| formula | space group | method | result |
|---|---|---|---|
| monoclinic BaSrTiSe4 | P2_1/m | SevenNet-0 (machine-learned potential) | unit cell volume 433.5 Å³; number of atoms in the cell 14 |
| orthorhombic Ag2ZnFeF7 | Ima2 | PBE+U | unit-cell volume (Z = 4) 623.5 Å³ |